Formula & Space group & Functional & Result \\
\hline
Na2Sr3US6 & C2/m, #12 & r2SCAN+rVV10 & magnitude of the spin contribution to the uranium magnetic moment in the presence of SOC 1.80 μ_B \\
RbPbPdF6 & Imma, #74 & r2SCAN meta-GGA & magnitude of the spin contribution to the palladium magnetic moment in the presence of SOC 0.55 μ_B \\
Rb2CuMnI6 & Cm & r2SCAN+U+rVV10 & magnitude of the spin contribution to the copper magnetic moment in the presence of SOC 0.21 μ_B; magnitude of the spin contribution to the manganese magnetic moment in the presence of SOC 4.41 μ_B; total spin moment (SOC included) 4.07 μB per formula unit \\
Fe3NiPt6 & P21/m, #11 & r2SCAN meta-GGA & magnitude of the spin contribution to the nickel magnetic moment in the presence of SOC 0.95 μ_B; magnitude of the spin contribution to the platinum magnetic moment in the presence of SOC 0.43 μ_B; total spin moment (SOC included) 13.22 μB per formula unit \\